{"formula": "BaPt2Al5", "sg": "Immm", "xc": "DFT (r2SCAN)", "phonon-limited resistivity at 300 K [μΩ cm]": 28}